First-principles data

## Bi1 Mn1 Se2 (space group R-3m, no. 166)
r2SCAN+rVV10 results
formation energy from the elements: -0.5 eV atom⁻¹

## Ga1 O8 Sb1 Ti2 (space group Immm, no. 71)
r2SCANh results
formation energy from the elements: -2.6 eV atom⁻¹